Simulation summary

Task: estimate the DFT-PBEsol result for ordered Na0.5Li0.5BF4 [Amm2, no. 38].
Answer: conventional cell volume 272.4 Å³ and number of atoms in the cell 24